Task: estimate the DFT-r2SCAN result for hexagonal SrFe$_{2}$Ga$_{9}$ [P6/mmm, hexagonal].
Answer: interband contribution to ε$_{2}$ at 3 eV 24 and interband contribution to ε$_{2}$ at 5 eV 9.9

Q: What does r²SCAN+U give for monoclinic MnV$_{3}$O$_{8}$ [C2, monoclinic]?
A: The 44 component of the elastic stiffness tensor in Voigt notation is 12.3 GPa, the 55 component of the elastic stiffness tensor in Voigt notation is 15.0 GPa, the 66 component of the elastic stiffness tensor in Voigt notation is 7.7 GPa, the 15 component of the elastic stiffness tensor in Voigt notation is -0.7 GPa, the 25 component of the elastic stiffness tensor in Voigt notation is -0.8 GPa and the 35 component of the elastic stiffness tensor in Voigt notation is 0.8 GPa.

Task: estimate the r²SCAN+rVV10 result for C12H18N2O3S [P-1].
Answer: 45 component of the elastic stiffness tensor in Voigt notation -0.9 GPa, 46 component of the elastic stiffness tensor in Voigt notation 3.7 GPa and 56 component of the elastic stiffness tensor in Voigt notation 0.5 GPa

Task: estimate the HSE12 result for monoclinic Pt$_{4}$AuSn [P2$_{1}$/m, monoclinic].
Answer: electronic DOS in a window of about ±0.4 eV centered on the Fermi energy 0.320 states/eV per atom

Q: What does DFT-r2SCAN give for hexagonal LaNi$_{4}$Al$_{6}$ [P$\bar{6}$m2, hexagonal]?
A: The volume-specific absorption cross-section σ$_{abs}$/V of a small sphere in H₂O (400–700 nm) is 16 μm²/μm³ and the volume-specific absorption cross-section σ$_{abs}$/V of a small sphere in H₂O (700–1350 nm) is 5.3 μm²/μm³.

Task: estimate the r²SCAN+rVV10 result for monoclinic C$_{12}$H$_{11}$N$_{3}$O$_{4}$ [P2$_{1}$, monoclinic].
Answer: C 2p orbital occupancy per atom 2.7, occupied C 2p band center relative to the valence band maximum -5.03 eV, H 1s orbital occupancy per atom 0.6, occupied H 1s band center relative to the valence band maximum -6.40 eV, O 2p orbital occupancy per atom 4.5 and occupied O 2p band center relative to the valence band maximum -3.29 eV

Q: What does DFT-r2SCAN give for Mg2AlTi3S8 [R-3m]?
A: The formation energy from the elements is -1.52 eV atom⁻¹.

Task: estimate the r²SCAN with HSE06 band edges result for Cd at the Ag position in orthorhombic Na$_{4}$AgF$_{5}$ [Immm, orthorhombic] (growth conditions giving the lowest defect formation energy) (remark: further charges may be stable).
Answer: formation energy at the VBM for charge state +1 -0.06 eV and formation energy at the VBM for charge state -1 6.21 eV